Simulation summary

Sc5TiW2Zn4 [I4mm] was studied in PET-OMat-S (machine-learned potential) (remark: doubtful: the cell and its end members may not have kept one structure), where its energy of mixing from Ti3WZn2 and Sc3WZn2 in the P4/mmm structure equals -19.89 meV/atom.